Computed values

We ran PET-OMat-S (machine-learned potential) on W2CoNiSi2 (R-3m) and found that its cell volume (hexagonal axes) is 266.6 Å³, its number of atoms in the cell is 18 and its volume per atom is 14.81 Å³.
We ran r2SCAN on ordered LaSe0.75S0.25 (Pm-3m, cubic) and found that its unit cell volume is 222.1 Å³ and its number of atoms in the cell is 8.
When Ca2FeIrO6 (P21/c, monoclinic) is calculated with r2SCAN+U, the unit cell volume is 227.4 Å³ and the number of formula units Z is 2.
When Cu2Bi2HfO4SeS (Cmcm, orthorhombic) is calculated with MACE-MPA-0 (machine-learned potential), the unit cell volume (44 atoms) is 661.4 Å³.
We ran r2SCAN on Na2BaCuGaSi3 (Pmn21) and found that its unit cell volume (Z = 2) is 378.1 Å³.
When SrRh2Ga2 (I4/mmm, tetragonal) is calculated with PBE, the cell volume (10 atoms) is 197.5 Å³.
We ran rev-vdW-DF2 on In2TeSe (Cm, monoclinic) and found that its volume of the unit cell is 792.2 Å³, its number of formula units Z is 6 and its volume per atom is 33.01 Å³.
We ran LDA on Rb3BiSe4 (I-43m, cubic) and found that its conventional cell volume (Z = 2) is 516.7 Å³ and its volume per atom is 32.29 Å³.
When NaCd4As3 (R-3m, rhombohedral) is calculated with r2SCAN, the unit cell volume (hexagonal axes, 24 atoms) is 589.4 Å³.
When BaSrCa2Sb2O (I4mm, tetragonal) is calculated with BLYP, the unit-cell volume is 432.1 Å³ and the number of formula units Z is 2.
We ran PET-MAD-S 1.6 (machine-learned potential) on NbWMoSi6 (Fmm2, orthorhombic) and found that its unit-cell volume (Z = 4) is 492.2 Å³.
When Mo2Ni (P-3m1) is calculated with MACE-MPA-0 (machine-learned potential), the unit-cell volume is 43.37 Å³, the number of formula units Z is 1 and the volume per atom is 14.46 Å³.